Ag(100) surface, Ag termination above Ag
functional: DFT (r2SCAN)
tensile surface stress averaged over directions: 1.2 N/m

ZnCdO₂(010) surface (space group Pna2₁), O termination above CdZn
functional: DFT (r2SCAN)
tensile surface stress averaged over directions: -0.5 N/m

InAg₂Mg₂(201̄) surface (space group C2/c), Mg termination above Ag₂In
functional: DFT (r2SCAN)
tensile surface stress averaged over directions: 2.3 N/m

Sn₃Zr₅N(101̄0) surface (space group P6₃/mcm), Sn termination above Zr
functional: DFT (r2SCAN)
tensile surface stress averaged over directions: 3.3 N/m